DFT results

CoP2O6 (P-31m); SevenNet-l3i5 (machine-learned potential) (remark: not the ground state; without LO-TO splitting); ω_max(Γ) 803 cm^-1
orthorhombic Cd₃SeS₂ (Fdd2), selenium self-interstitial; r²SCAN+rVV10 with HSE06 band edges; N_unpaired (q = +2) 0.00; N_unpaired (q = +1) 1; N_unpaired (q = 0) 0.00
tetragonal intermetallic Fe₄Rh₅ (I4/mmm); r2SCAN meta-GGA; ωp 4.38 eV; Fermi velocity vF (rms) 3.47 ×10⁵ m/s; resistivity–mean free path product (ρλ) 10.3 ×10⁻¹⁶ Ω m²; lowest plasma frequency ωp 3.90 eV; plasma frequency along the direction where it is highest 5.21 eV; ρ × λ (best axis) 7.51 ×10⁻¹⁶ Ω m²
triclinic Y₂Cu(SO₄)₂(TeO₃)₂ (P1̄), neutral vacancy on the oxygen sublattice, Wyckoff 2i, x = 0.14, y = 0.74, z = 0.94, oxygen-rich growth; r2SCAN meta-GGA; formation enthalpy 2.63 eV
Si₃N₄(0001) (α-silicon nitride type) with a Pt(001) overlayer; r²SCAN+rVV10 (remark: this method failed its lab check); work of separation W_sep 2.41 J m⁻²; work of adhesion (capped at twice the metal surface energy) 2.41 J m⁻²; contact angle (CA) 92 °
tetragonal ZnBeO₂ (zinc beryllium oxide) (I4̄2d); r2SCAN meta-GGA; E above hull 43 meV per atom; crystal binding energy relative to isolated atoms 5.00 eV per atom; density ρ 4.93 g/cm³
tetragonal Ti₂ON (P4/mmm); r2SCAN meta-GGA; (ρλ)_max (worst transport axis) 6.80 ×10⁻¹⁶ Ω m²
NaBaP3O9 (P212121), F on O's site, site 4a at 0.01 0.06 0.93, in the growth that favours it most; r²SCAN with HSE06 band edges; defect formation energy at mid-gap 0.88 eV
Ru(NH3)4(HSO3)2 (P21/c); r²SCAN+rVV10; H 1s PDOS per atom integrated over occupied states 0.4; occupied H 1s band center relative to the valence band maximum -8.06 eV; S 3p PDOS per atom integrated over occupied states 1.9; occupied S 3p band center relative to the valence band maximum -7.54 eV
monoclinic Ti₄Te₅S (C2/m); r2SCAN meta-GGA; wavelength at the reflectance minimum 480 nm; reflectivity at the dip wavelength 39 %
cubic BaRhSb (barium rhodium antimonide) (P2₁3), 121Sb Mössbauer spectrum; r²SCAN+rVV10; δIS (Sb, rel. to InSb) 1.41 mm/s; Mössbauer quadrupole coupling of antimony -6.19 mm/s; electric field gradient (EFG) Vzz at antimony nuclei 14.1 ×10²¹ V/m²; Sb quadrupolar asymmetry parameter ηQ 0.00
rhombohedral KGdTeSe (R3m); r²SCAN+rVV10 shifted to the HSE06 gap; long-wavelength limit of the optical refractive index n∞ 2.43; electronic part of the relative permittivity (εel) 5.92; refractive index n (λ = 589 nm) 2.71; birefringence in the long-wavelength limit 0.170; Δn(589 nm) 0.338; lowest photon energy with direct absorption coefficient α_dir ≥ 1 μm⁻¹ 2.41 eV
orthorhombic intermetallic VFeNiIr (Pmmm); r2SCAN meta-GGA; logarithmic volume derivative of the magnetic moment 1.74; hydrostatic bulk modulus 219 GPa
monoclinic In₅GaSe₆ (indium gallium selenide) (Cm); HSE06+D3; calculated band gap 1.27 eV
KMn(SO4)2 (C2/m); r²SCAN+U; average spin moment per Mn atom including induced moments 4 μ_B
trigonal Ag₂GeTeO₆ (P3̄1c), temp. 600 K; r2SCAN meta-GGA; phonon frequency below which 50% of the heat is carried for a grain size of 100 nm 190 cm^-1; phonon frequency below which 90% of the heat is carried for a grain size of 100 nm 361 cm^-1
(Sc₀.₁₀₄Lu₀.₈₉₆)₂O₃ (Ia3̄), randomly substituted solid solution; r2SCAN meta-GGA; mean atomic volume 13.7 Å^3/atom
Pm-3m TbMg(110) on Pnma GeSe(001); r²SCAN+rVV10; shortest interatomic distance across the interface 2.62 Å; interface dipole Δ -1.17 eV
orthorhombic ThRu₂SiC (Cmcm); r2SCAN meta-GGA; ε″ (interband, 3 eV) 17; ε″ (interband, 5 eV) 8.2
CsNaSiS3 (P-1); r²SCAN+rVV10; Na quadrupolar coupling constant CQ (absolute value) 1.56 MHz; Na NQR frequency ν_NQR (highest line) 0.780 MHz; electric field gradient (EFG) Vzz at silicon nuclei -3.64 ×10²¹ V/m²; Si quadrupolar asymmetry parameter ηQ 0.83
monoclinic Fr₂CuH₃ (francium copper hydride) (C2/c); HSE06 hybrid DFT; calculated band gap 2.22 eV
orthorhombic lithium orthogermanate (Li₄GeO₄) (Cmcm), germanium antisite on the lithium site, 8e site (0.16, 0, 0); r²SCAN with HSE06 band edges (remark: further charges may be stable); ZPL of the conduction-band-to-defect transition (initial charge state +3) 3.59 eV; lattice reorganization energy λ (e⁻ capture, initial q = +3) 1.33 eV; average phonon energy for electron capture in charge state +3 56 meV; lower bound on the Huang–Rhys factor S for electron capture in charge state +3 23.9; classical ΔEb for nonradiative electron capture at charge +3 0.96 eV; Eem (radiative e⁻ capture, initial charge +3) 2.26 eV
Ni2PtAl (P4/mmm); r2SCAN meta-GGA; reflectance at 450 nm 62 %; reflectance at 550 nm 65 %; reflectance at 633 nm 65 %; reflectance at 650 nm 66 %
orthorhombic intermetallic CoPt₂Cu₄ (Immm); PBEsol+DMFT; highest long-lived on-site d-electron moment in the paramagnetic (PM) phase 1.660 μ_B; largest unscreened (instantaneous) d-shell local moment 1.870 μ_B